La4IrNSe2 (space group P2/m) / r2SCAN+rVV10 / distance to the convex hull 72 meV/atom / E_coh 6.00 eV/atom / DOS at E_F 0.53 per eV per atom / Sommerfeld constant without mass enhancement 10.00 mJ/(mol K²) / ρ_calc 7.49 g cm⁻³ / E_form (SOC) -1.646 eV/atom
W2Ni8Pt (space group C2/m) / r2SCAN meta-GGA / distance to the convex hull 52 meV/atom / E_coh 5.40 eV/atom / DOS at E_F 0.74 per eV per atom / Sommerfeld constant without mass enhancement 19.0 mJ/(mol K²) / ρ_calc 13.21 g cm⁻³ / E_form (SOC) -0.044 eV/atom
Ca7Ni4Si13 (space group P4/m) / r2SCAN meta-GGA / distance to the convex hull 109 meV/atom / E_coh 4.37 eV/atom / DOS at E_F 0.35 per eV per atom / Sommerfeld constant without mass enhancement 19.9 mJ/(mol K²) / ρ_calc 3.48 g cm⁻³
CsIr2Sb2 (space group I4/mmm) / r2SCAN+rVV10 / distance to the convex hull 11 meV/atom / E_coh 4.68 eV/atom / DOS at E_F 0.29 per eV per atom / Sommerfeld constant without mass enhancement 3.35 mJ/(mol K²) / ρ_calc 9.26 g cm⁻³ / E_form (SOC) -0.346 eV/atom
Ni2PdAs (space group Cmcm) / r2SCAN meta-GGA / distance to the convex hull 23 meV/atom / E_coh 4.31 eV/atom / DOS at E_F 0.47 per eV per atom / Sommerfeld constant without mass enhancement 4.40 mJ/(mol K²) / ρ_calc 9.61 g cm⁻³
Mg5Ag4In (space group P4/mmm) / r2SCAN meta-GGA / distance to the convex hull 3 meV/atom / E_coh 2.44 eV/atom / DOS at E_F 0.29 per eV per atom / Sommerfeld constant without mass enhancement 6.8 mJ/(mol K²) / ρ_calc 5.85 g cm⁻³
Sr3Rh2Sn7 (space group Cmmm) / r2SCAN meta-GGA / distance to the convex hull 39 meV/atom / E_coh 3.85 eV/atom / DOS at E_F 0.51 per eV per atom / Sommerfeld constant without mass enhancement 14.5 mJ/(mol K²) / ρ_calc 6.77 g cm⁻³ / E_form (SOC) -0.591 eV/atom
Cu6ScO8 (space group Fm-3m) / r2SCAN meta-GGA / distance to the convex hull 18 meV/atom / E_coh 4.58 eV/atom / DOS at E_F 0.10 per eV per atom / Sommerfeld constant without mass enhancement 3.6 mJ/(mol K²) / ρ_calc 4.90 g cm⁻³